Calculated properties

TaW5O20N (Cm), element: O | r2SCAN, initial state alone | average O 1s binding energy in the initial-state approximation 527.81 eV | largest initial-state O 1s core-level shift between any two sites 7.56 eV